DFT results

We ran r2SCAN+rVV10 on C$_{3}$H$_{4}$KN$_{7}$O (P2$_{1}$, no. 4) and found that its mean electron mass is 6.30 m_e. We ran r2SCAN meta-GGA on ScO$_{2}$ (P-1, no. 2) and found that its density of states within about 0.2 eV of the Fermi level is 0.316 states/eV per atom. We ran DFT-LDA on K2BeGeTe4 (I-4) (+3% biaxial strain in the (001) plane) and found that its energy relative to the unstrained cell is 8.438 meV/atom and its mean in-plane stress, positive in tension is 1.440 GPa. We ran PBEsol+DMFT at 600 K with a fixed double counting on Ni$_{4}$Sb (I4/m, no. 87) and found that its magnetic ions' share of the states at the poorer edge of the gap by DMFT, taken as 0 if there is no gap or a wide band sets it is 0.00 %.